## CoGaSn in F-43m
PET-OMAD-S (machine-learned potential) results
lowest optical phonon at the zone centre (negative if imaginary): 160.5 cm⁻¹
mean linear thermal expansion coefficient at 300 K: 13.23 10⁻⁶/K
mean Grüneisen parameter at 300 K: 1.858
heat capacity at constant pressure at 300 K: 72.87 J/(mol K)
entropy at 298.15 K: 106.53 J/(mol K)

## Heusler HfRu2Sn
PBEsol results
lowest optical phonon at the zone centre (negative if imaginary): 160.7 cm⁻¹
mean linear thermal expansion coefficient at 300 K: 6.796 10⁻⁶/K
mean Grüneisen parameter at 300 K: 1.862
heat capacity at constant pressure at 300 K: 95.60 J/(mol K)
entropy at 298.15 K: 128.64 J/(mol K)

## GaAl2As3 in C222
PET-OMAD-S (machine-learned potential) results
lowest optical phonon at the zone centre (negative if imaginary): 73.61 cm⁻¹
mean linear thermal expansion coefficient at 300 K: 4.501 10⁻⁶/K
mean Grüneisen parameter at 300 K: 0.543
heat capacity at constant pressure at 300 K: 135.60 J/(mol K)
entropy at 298.15 K: 179.94 J/(mol K)

## Ca2Nb2O7 in C2/m
r2SCAN results
lowest optical phonon at the zone centre (negative if imaginary): 80.68 cm⁻¹
mean linear thermal expansion coefficient at 300 K: 2.713 10⁻⁶/K
mean Grüneisen parameter at 300 K: 0.363
heat capacity at constant pressure at 300 K: 209.9 J/(mol K)
entropy at 298.15 K: 223.9 J/(mol K)
measured: Ca2Nb2O7 (phase not stated): heat capacity 218.1 J/(mol K) (298.15 K), standard entropy 212.4 J/(mol K) (298.15 K, low-temperature heat capacity)